C16H18ClNO2 (P21)
functional: r2SCAN + spin-orbit coupling
E_g (r2SCAN+SOC): 4.36 eV

Tl2TiI4Br2 (C2/m)
functional: r2SCAN + spin-orbit coupling
E_g (r2SCAN+SOC): 0.93 eV